[RPBE] BAlN2 [Cm]: volume of the unit cell (16 atoms) = 133.9 Å³
[GGA-PBEsol] CuGaCd [Pmmm]: volume of the unit cell = 52.62 Å³, number of atoms in the cell = 3
[GGA-PBEsol] Ti3NbCo12 [Cmmm]: volume of the unit cell = 354.2 Å³, number of atoms in the cell = 32
[r²SCAN] Pt₃Li₅Sb₄ [P-43m, no. 215]: volume of the unit cell = 237.4 Å³, number of formula units Z = 1
[r2SCANh] Au₃LiNa₄O₄ [Cm, no. 8]: volume of the unit cell (Z = 4) = 785.3 Å³
[r²SCAN] YIr2CuB [P4/mmm]: volume of the unit cell (5 atoms) = 73.05 Å³
[PET-OMat-S (machine-learned potential)] PdVN₂ [I-42d, no. 122]: volume of the unit cell (16 atoms) = 194.3 Å³
[GGA-PBEsol] SnPd₅ [R32, no. 155]: volume of the unit cell (hexagonal axes, 18 atoms) = 275.1 Å³, volume per atom = 15.29 Å³
[HSE06+D3] bcc Ar: volume of the unit cell = 89.24 Å³, number of atoms in the cell = 2, volume per atom = 44.62 Å³
[r²SCAN] SrY3Ge4 [Pmmn]: volume of the unit cell (16 atoms) = 385.6 Å³
[GGA-PBEsol] GaAlZn₈ [C2/m, no. 12]: volume of the unit cell = 293.8 Å³, number of formula units Z = 2
[r2SCAN+rVV10] BiGeSe [C2/m]: volume of the unit cell = 355.8 Å³, number of formula units Z = 4, volume per atom = 29.65 Å³
[r2SCAN+rVV10] CdPbSe₂ [P6₃mc, no. 186]: volume of the unit cell = 234.7 Å³, number of formula units Z = 2
[WC] Zn3Se2Te [Imm2]: volume of the unit cell = 289.5 Å³, number of formula units Z = 2
[GGA-PBEsol] SnSi3 [P3m1]: volume of the unit cell = 93.13 Å³, number of formula units Z = 1
[GFN1-xTB (tight binding)] AlGa₄P₄Sb [Cm, no. 8]: volume of the unit cell = 463.9 Å³, number of atoms in the cell = 20
[r²SCAN] Zn₃MgCsAs₃ [Pmm2, no. 25]: volume of the unit cell = 192.7 Å³, number of atoms in the cell = 8
[rev-vdW-DF2] Ni2AsSe2 [P63/mmc]: volume of the unit cell (Z = 2) = 166.9 Å³
[PET-OMat-S (machine-learned potential)] zinc-blende GaP [F-43m, no. 216]: volume of the unit cell (Z = 4) = 166.9 Å³
[r²SCAN] Ga₄IrRbGe₂ [P4/mmm, no. 123]: volume of the unit cell = 159.6 Å³, number of formula units Z = 1, volume per atom = 19.95 Å³
[r2SCAN+D3(BJ)-ATM+SOC] GaP₂ [Pa-3, no. 205]: volume of the unit cell = 211.5 Å³, number of formula units Z = 4
[PET-OMAD-S (machine-learned potential)] AlSbO₄ [Cmcm, no. 63]: volume of the unit cell (24 atoms) = 278.5 Å³
[PET-OMat-S (machine-learned potential)] Pb₅Se₃Te₂ [Immm, no. 71]: volume of the unit cell = 643.6 Å³, number of formula units Z = 2
[PET-MAD-S 1.6 (machine-learned potential)] Pb2MoWO8 [I-4]: volume of the unit cell = 358.6 Å³, number of formula units Z = 2, volume per atom = 14.94 Å³